Computed values

Crystal	Symmetry	Method	Remark	Result
Pb7EuTh8Cl48	P-3	r2SCAN+rVV10	the magnetic order is undecided	net magnetic moment 7.00 μB per formula unit
Ni6Zn2Ga3Al	P3m1	DFT-r2SCAN	-	net magnetic moment 0.00 μB per formula unit
PbPdF4	I4/mcm	DFT-r2SCAN	-	magnetic moment 0.00 μB/formula unit
RbCeTe2	R-3m	r2SCAN+rVV10	-	magnetic moment 0.00 μB/formula unit
Cs2LiPdF6	C2/m	DFT-r2SCAN	-	total magnetic moment 1.0 μB per formula unit
SrNd2O4	Pnma	DFT-r2SCAN	4f moments left out	magnetic moment per formula unit 0.00 μB
Co3Pt5	Pmm2	DFT-PBEsol	another spin order may be lower	magnetic moment 7.20 μB/formula unit
Sc4HfN5	Immm	DFT-r2SCAN	-	total spin moment 0.00 μB per formula unit
Be2B3N7	P-62m	r2SCAN+rVV10	-	net moment 0.00 μB/formula unit
MnNiSn	P6_3/mmc	r2SCAN-L	another spin order may be lower	net moment 3.48 μB per formula unit
magnesium fluorozirconate (MgZrF6)	R-3	DFT-r2SCAN	-	net moment per formula unit 0.00 μB
Fe2NbIn	P4/mmm	DFT-r2SCAN	-	magnetic moment per formula unit 0.00 μB
Mo4CoGaSe5S3	Cm	DFT-r2SCAN	another spin order may be lower	total spin moment 2.00 μB/formula unit
AlGe2Se	P6_3/mmc	r2SCAN+rVV10	-	total magnetic moment 0.00 μB/formula unit
Mg4Rh3Ag	R-3m	r2SCAN+rVV10	-	magnetic moment 0.00 μB/formula unit
La3NI3	P2_1/m	r2SCAN+rVV10	-	magnetic moment 0.00 μB/formula unit
LiCa2Ga	Pmma	DFT-r2SCAN	-	net magnetic moment 0.00 μB/formula unit
RuNiSi	P4/nmm	optB88-vdW	another spin order may be lower	total spin moment 0.69 μB per formula unit
D019 WCo3	-	DFT (LDA)	other calculations of this phase find no net moment	magnetic moment 0.66 μB per formula unit
NbNi5Ga4	P6_3/mmc	DFT-r2SCAN	-	net magnetic moment per formula unit 0.00 μB
In2SbTe	R-3m	r2SCAN+rVV10	-	magnetic moment 0.00 μB/formula unit
corrosive sublimate (HgCl2)	P-3m1	HSE06+D3	-	magnetic moment 0.00 μB per formula unit
Cu2ZnBr4	P-42m	DFT-HSE06	-	total magnetic moment 0.00 μB/formula unit
Ca2Hg3Tl3	Pn-3m	DFT-r2SCAN	-	total magnetic moment per formula unit 0.00 μB
Ba3SiO	Pnma	r2SCAN+rVV10	-	total spin moment 0.00 μB per formula unit
Li2Mg2S3	P6_3/mmc	DFT-r2SCAN	-	magnetic moment per formula unit 0.00 μB
AgInSeS	I2_12_12_1	DFT-HSE06	-	net magnetic moment 0.00 μB/formula unit
K4Na4Tl3InAl4F24	P-43m	r2SCAN+rVV10	-	total spin moment per formula unit 0.00 μB
Eu2MgNpO6	C2/m	r2SCAN+U	-	net magnetic moment 15.0 μB/formula unit
Ba3(BO3)P	P6_3/mmc	DFT-r2SCAN	-	total magnetic moment per formula unit 0.00 μB
NaSrHg2	Fm-3m	DFT-PBEsol	-	total magnetic moment 0.00 μB per formula unit
TlTaBr6	F-43m	rev-vdW-DF2	-	total spin moment 0.00 μB per formula unit